Formula, Space group, Functional, Density [g/cm³], Energy above competing phases [meV/atom], Cohesive energy [eV/atom]
CoAlCr₂O₆, R3, DFT-PBE, 5.15, 22, 5.51